* Al1 Hf1 Sc1 in #194: r2SCAN magnetic moment per formula unit 0.00 μB
* Ba1 O3 V1 in #1: r2SCAN (remark: other calculations of this phase find no net moment) magnetic moment per formula unit 1.0 μB
* Ba2 Cl6 Fe1 in #225: PBE magnetic moment per formula unit 0.00 μB
* Al1 Ir2 Mn1 Y1 in #119: r2SCAN+SOC (remark: not the ground state) magnetic moment per formula unit 3.87 μB
* Fe3 Hf1 Ir1 Sc1 in #186: PBE magnetic moment per formula unit 0.00 μB
* Mn1 Rb1 Sb1 in #129: r2SCAN+rVV10 magnetic moment per formula unit 0.00 μB
* Ag1 O8 V3 in #12: r2SCAN+rVV10 magnetic moment per formula unit 0.00 μB
* Fe1 O4 Sb1 in #109: r2SCAN magnetic moment per formula unit 0.00 μB